First-principles data

Ca2ScNbO6 [P21/c] | G0W0@r2SCAN, before the exciton | computed Eg (G0W0, no excitonic correction): 5.43 eV
TlDyS₂ [R3̄m, #166] | G0W0@r2SCAN, before the exciton (remark: 4f levels left out) | computed Eg (G0W0, no excitonic correction): 2.56 eV